[r²SCAN with spin–orbit coupling] K2NaH2IO6·4H2O (P-1): spin splitting ΔEVB = 0.00 meV, valence-band spin-splitting strength αv = 0.00 eV Å, SOC-induced conduction-band spin splitting = 0.00 meV, spin-splitting strength α in the conduction band = 0.00 eV Å
[r²SCAN with spin–orbit coupling] ZrS2 (P63mc): spin splitting ΔEVB = 1 meV, SOC-induced conduction-band spin splitting = 0.00 meV